Computed values

## monoclinic InSbSe (No. 6), for T = 300 K
r2SCAN+rVV10 results
50% thermal conductivity accumulation frequency: 31 cm^-1
90% thermal conductivity accumulation frequency: 70 cm^-1

## CuAu(101)/rock salt-structured MgO(001)
r2SCAN+rVV10 results
remark: this method failed a lab check: a work of adhesion's change between two substrates
ideal work of separation: 0.71 J m⁻²
metal–substrate work of adhesion Wa (not exceeding 2σ_metal): 0.71 J m⁻²
contact angle θ: 119 degrees